Crystal  Symmetry  Case  Method  Remark  Result
CaSb3 (calcium antimonide)  #2  -  r²SCAN+rVV10  -  absorption of a small sphere in water (400 to 700 nm) 9.5 μm²/μm³; absorption of a small sphere in water (700 to 1350 nm) 2.0 μm²/μm³
Ba3Gd2P4S16  #60  -  r²SCAN+rVV10  -  calculated least direct gap 2.58 eV
WMo2Te2Se2S2  P3m1  -  r²SCAN+rVV10  -  density 7.19 g/cm³
Sr3RhAu2  Pnma  -  r²SCAN  -  nearest neighbours (Rh–Au) 2.69 Å; nearest neighbours (Sr–Rh) 3.03 Å
LaPd3Zn2  P6/mmm  -  r²SCAN  -  colour CIELAB (L*) 80; colour CIELAB (a*) 2; colour CIELAB (b*) -1; colour CIELAB (C*) 2
KInB2N2  #194  -  r²SCAN  -  formation energy -0.98 eV/atom
Ti3VIr6  P21/m  -  r²SCAN  -  mean Bader charge (Ti) 1.56 e; mean Bader charge (V) 1.23 e; mean Bader charge (Ir) -0.99 e
Co2(TeO3)F2  Pnma  at 300 K  r²SCAN+U  -  median free path (heat carriers) 27 nm; median speed (heat carriers) 2.5 km/s; median lifetime (heat carriers) 9.9 ps
Bi4Ta2O11 (bismuth tantalum oxide)  #2  -  an optimally tuned hybrid (PBE-based, with a spin-orbit correction)  -  calculated excess of the least direct gap over the band gap, by the optimally tuned hybrid 0.04 eV
Ni3Pt5Si8Ge8  #139  -  GGA-PBEsol  -  formation energy -0.39 eV/atom
CaMg2As2 (calcium magnesium arsenide)  #164  -  HSE06+SOC  -  undoped conductivity over relaxation time (900 K) 0.00010 ×10¹⁸ per Ω m s
CePuCl6 (cerium plutonium chloride)  #174  -  r²SCAN+U shifted to the HSE06 gap  -  onset of direct absorption at 1 per μm 3.43 eV; calculated onset above band gap 0.14 eV; onset of direct absorption at 10 per μm 6.43 eV; direct absorption at 589 nm 0.00 per μm; efficiency of an ideal solar cell 0.5 μm thick by direct absorption 1.1 %
LaNiRuP2 (lanthanum nickel ruthenium phosphide)  #119  -  r²SCAN+SOC  -  orbital moments (spins along a, Ru) -0.004 μB; orbital moments (spins along a, P) 0.000 μB
NiPNO5  #31  -  r²SCAN+U+rVV10  elastically unstable  elastic constant (C44) -1.1 GPa; elastic constant (C55) 11.2 GPa; elastic constant (C66) 1.3 GPa
K2MgCl4 (potassium magnesium chloride)  #139  -  HSE  -  electronic permittivity 2.45; refractive index 1.57; birefringence 0.008; reflectance below the gap 0.049; electronic polarisability 14.5 Å³ per formula unit
Ca2Pd6Zn9  P6/mmm  -  r²SCAN  -  states at the Fermi level per eV per atom of its element (Ca 3d) 0.42; states at the Fermi level per eV per atom of its element (Pd 4d) 0.13; states at the Fermi level per eV per atom of its element (Zn 3d) 0.008